Calculated properties

At the a search for hops corrected in HSE06 (with a learned potential, which alone relaxed some or all structures) level, K$_2$O$_4$Te (I4/mmm, No. 139) (ion: O, by: vacancy, directions: 1) (remark: here with no correction for the supercell's size) shows a HSE06 hybrid-functional diffusion barrier of oxygen vacancies along the easiest route of 0.15 eV.